| Crystal | Symmetry | Method | Remark | Thermoelectric power of the undoped crystal at room temperature with density-of-states scattering [μV K⁻¹] | Thermoelectric power of the undoped crystal at 600 K with density-of-states scattering [μV K⁻¹] | Thermoelectric power of the undoped crystal at 900 K with density-of-states scattering [μV K⁻¹] |
|---|---|---|---|---|---|---|
| NiRhAs | P4/nmm | HSE06 + SOC | - | -4 | -6 | -9 |
| Cu2GeS3 | Imm2 | r2SCAN + SOC | The undoped crystal's own electrons and holes change the coefficient by 10 μV/K or more up to 10²⁰ per cm³ at 300 K, up to 10²⁰ at 600 K and up to 10²¹ at 900 K, and the second set's often at heavier doping and lower temperature too. Those values, of which some even have their sign reversed, hang on the overlap, and on giving electrons and holes the same relaxation time. r2SCAN can close a real gap. HSE06 gives these bands a gap of 0.65 eV | -67 | -59 | -58 |